Calculated properties

crystal; space group; functional; result
orthorhombic CdBiP; I212121; r²SCAN; "cell volume V 332.1 Å³; number of atoms in the cell 12"
rhombohedral Sr8SnPbO12; R-3; MS2; "cell volume V (hexagonal axes) 1044 Å³; number of formula units Z 3"
orthorhombic BaZrPb2Se7; Imma; SevenNet-l3i5 (machine-learned potential); "cell volume V 1408 Å³; number of formula units Z 4"
tetragonal Ti2Pt2SnSi; P-4m2; PET-OMAD-S (machine-learned potential); "cell volume V 107.9 Å³; number of formula units Z 1"
hexagonal Ti4SbPN2; P-6m2; r²SCAN; "cell volume V 106.4 Å³; number of formula units Z 1; volume per atom 13.30 Å³"
Hf2CuAg; Cmm2; PBEsol; "cell volume V 140.8 Å³; number of atoms in the cell 8"
CaCu2Pt3; Cmmm; revPBE; cell volume V (12 atoms) 211.0 Å³
tetragonal Ba6Bi3S2; I4/mmm; r²SCAN; "cell volume V 980.8 Å³; number of atoms in the cell 22"
orthorhombic Ti3TaCo4Ge4; Pmm2; MACE-MPA-0 (machine-learned potential); "cell volume V 166.8 Å³; number of formula units Z 1"
Ba4Ir2AlGa; Pm; PET-OMAD-S (machine-learned potential); "cell volume V 294.9 Å³; number of atoms in the cell 8"
RuNi3Si4; Pm; r²SCAN; "cell volume V 98.55 Å³; number of atoms in the cell 8"
cubic WRu2Zn; Fm-3m; HSE06; "cell volume V 222.6 Å³; number of formula units Z 4; volume per atom 13.91 Å³"
hexagonal La6InGa; P-6m2; PBEsol; "cell volume V 236.5 Å³; number of atoms in the cell 8"
rhombohedral HfSiC2; R3m; SCAN; cell volume V (hexagonal axes, Z = 3) 156.5 Å³
monoclinic PdSeS; P21/c; PET-OMAD-S (machine-learned potential); "cell volume V 242.1 Å³; number of atoms in the cell 12"
titanite (calcium titanium silicate); C2/c; r2SCAN+rVV10; cell volume V (Z = 4) 364.5 Å³
rhombohedral In2AlO4; R-3m; r²SCAN; "cell volume V (hexagonal axes, 42 atoms) 506.5 Å³; volume per atom 12.06 Å³"
CsCl-type PtAl; -; HSE06; cell volume V (Z = 1) 28.80 Å³
tetragonal Ge5Sn; I-4m2; GFN1-xTB (tight binding); cell volume V (Z = 2) 306.1 Å³
monoclinic Cu2Mg10Zn13Te24; Pm; r²SCAN; "cell volume V 1475 Å³; number of formula units Z 1"
rhombohedral W2MoN2; R-3m; r²SCAN; "cell volume V (hexagonal axes) 169.0 Å³; number of atoms in the cell 15"
HgIn4P4Se; R3m; r²SCAN; cell volume V (hexagonal axes, Z = 3) 791.8 Å³
GaAlNAs; R3m; MACE-MPA-0 (machine-learned potential); "cell volume V (hexagonal axes) 201.3 Å³; number of formula units Z 3"
monoclinic CePr2SmN4; P2/m; r²SCAN; "cell volume V (Z = 1) 134.1 Å³; volume per atom 16.76 Å³"
monoclinic Ni2PdSi4; Cm; r²SCAN; "cell volume V 191.9 Å³; number of formula units Z 2"
rhombohedral TiGaBr6; R-3; r2SCAN+D3(BJ); "cell volume V (hexagonal axes, 24 atoms) 628.0 Å³; volume per atom 26.17 Å³"
monoclinic GaSiBO5; P21/c; r2SCAN+rVV10; "cell volume V 365.8 Å³; number of formula units Z 4; volume per atom 11.43 Å³"
Li3NiMn4O8; R-3m; r2SCAN+rVV10; "cell volume V (hexagonal axes) 441.1 Å³; number of atoms in the cell 48; volume per atom 9.190 Å³"
Pd6Au3Al; P21/m; r²SCAN; cell volume V (Z = 2) 310.6 Å³
triclinic C18H24N2O4; P-1; HSE06+D3; "cell volume V (Z = 1) 414.3 Å³; volume per atom 8.631 Å³"
CaTiN2; Pmmn; PET-OMat-S (machine-learned potential); "cell volume V 109.0 Å³; number of atoms in the cell 8"
trigonal Pt2Cu3; P-3m1; PBEsol; "cell volume V 73.90 Å³; number of atoms in the cell 5"